Computed values

With r²SCAN, we obtain for calcite-type aluminium orthoborate (temperature: 300 K) a lattice thermal conductivity (a) of 45 W/(m K), a lattice thermal conductivity (b) of 45 W/(m K) and a lattice thermal conductivity (c) of 42 W/(m K). With r²SCAN, we obtain for GaLa3MnS7 [P63, No. 173] (temperature: 600 K) a lattice thermal conductivity (a) of 0.92 W/(m K), a lattice thermal conductivity (b) of 0.92 W/(m K) and a lattice thermal conductivity (c) of 1.3 W/(m K). Calculations on CuO7P2Zn [P-1, No. 2] (temperature: 300 K) with r²SCAN yield a lattice thermal conductivity of 4.5 W/(m K), an isotopically pure lattice thermal conductivity of 4.6 W/(m K), a lattice thermal conductivity in 100 nm grains of 3.2 W/(m K), a lattice thermal diffusivity of 1.9 mm²/s, an isochoric heat capacity of 2.44 MJ/(m³ K) and a heat capacity weighted anharmonic linewidth percent of frequency of 2.1. Calculations on WMoO4 [Cmmm] (at 300 K) with r²SCAN+U yield a lattice thermal conductivity of 39 W/(m K), an isotopically pure lattice thermal conductivity of 41 W/(m K), a lattice thermal conductivity in 100 nm grains of 21 W/(m K), a lattice thermal diffusivity of 15 mm²/s, an isochoric heat capacity of 2.62 MJ/(m³ K) and a heat capacity weighted anharmonic linewidth percent of frequency of 0.85. Calculations on InMgS4Sc [Imma, No. 74] (temperature: 600 K) with r²SCAN yield a lattice thermal conductivity (a) of 4.2 W/(m K), a lattice thermal conductivity (b) of 4.2 W/(m K) and a lattice thermal conductivity (c) of 4.0 W/(m K). Calculations on barium zinc diphosphate [P-1, No. 2] (temperature: 600 K) with r²SCAN yield a lattice thermal conductivity of 1.0 W/(m K), an isotopically pure lattice thermal conductivity of 1.0 W/(m K), a lattice thermal conductivity in 100 nm grains of 0.98 W/(m K), a lattice thermal diffusivity of 0.38 mm²/s, an isochoric heat capacity of 2.75 MJ/(m³ K) and a heat capacity weighted anharmonic linewidth percent of frequency of 6.5. Calculations on CuO8V3 [P-1, No. 2] (temperature: 600 K) with r²SCAN yield a lattice thermal conductivity of 3.6 W/(m K), an isotopically pure lattice thermal conductivity of 3.6 W/(m K), a lattice thermal conductivity in 100 nm grains of 3.0 W/(m K), a lattice thermal diffusivity of 1.2 mm²/s, an isochoric heat capacity of 3.00 MJ/(m³ K) and a heat capacity weighted anharmonic linewidth percent of frequency of 5.3. Calculations on Sr4SnO6 [R-3c] (at 600 K) with r²SCAN yield a lattice thermal conductivity (a) of 1.7 W/(m K), a lattice thermal conductivity (b) of 1.7 W/(m K) and a lattice thermal conductivity (c) of 2.5 W/(m K). With r²SCAN+U, we obtain for Sr2FeAlO6 [P4/mmm] (at 600 K) (remark: metallic, and in good metals electrons carry most of the heat; the lattice part leaves out scattering by electrons, so may be too high) a lattice thermal conductivity (a) of 4.1 W/(m K), a lattice thermal conductivity (b) of 4.1 W/(m K) and a lattice thermal conductivity (c) of 3.2 W/(m K). Calculations on AsCdPSn [Cc, No. 9] (temperature: 600 K) with r²SCAN+rVV10 yield a lattice thermal conductivity (a) of 4.2 W/(m K), a lattice thermal conductivity (b) of 4.2 W/(m K) and a lattice thermal conductivity (c) of 4.5 W/(m K). Calculations on CuInLa2S5 [Pnma, No. 62] (temperature: 300 K) with r²SCAN yield a lattice thermal conductivity of 1.3 W/(m K), an isotopically pure lattice thermal conductivity of 1.3 W/(m K), a lattice thermal conductivity in 100 nm grains of 1.0 W/(m K), a lattice thermal diffusivity of 0.71 mm²/s, an isochoric heat capacity of 1.79 MJ/(m³ K) and a heat capacity weighted anharmonic linewidth percent of frequency of 4.6. Calculations on Mn4GeSe8 [F-43m] (at 300 K) with r²SCAN (remark: metallic, and in good metals electrons carry most of the heat; the lattice part leaves out scattering by electrons, so may be too high) yield a lattice thermal conductivity of 1.5 W/(m K), an isotopically pure lattice thermal conductivity of 1.5 W/(m K), a lattice thermal conductivity in 100 nm grains of 1.1 W/(m K), a lattice thermal diffusivity of 0.83 mm²/s, an isochoric heat capacity of 1.76 MJ/(m³ K) and a heat capacity weighted anharmonic linewidth percent of frequency of 2.4.